Simulation summary

According to PET-OMAD-S (machine-learned potential), tetragonal Al2Ga2InP5 (#119) has a shear modulus (Hill average) of 39.33 GPa, a Young's modulus (Hill average) of 100.8 GPa, an elastic constant C11 of 138.0 GPa, an elastic constant C12 of 33.04 GPa, an elastic constant C13 of 59.00 GPa and an elastic constant C33 of 113.0 GPa.